DFT results

1. Fr9Bi2Sb (space group Immm): DFT-r2SCAN unit cell volume 1306 Å³, number of atoms in the cell 24, volume per atom 54.40 Å³